DFT results

rhombohedral YAgOTe (R-3m, rhombohedral); AM05; volume of the conventional unit cell (hexagonal axes, 24 atoms) 486.4 Å³; volume per atom 20.27 Å³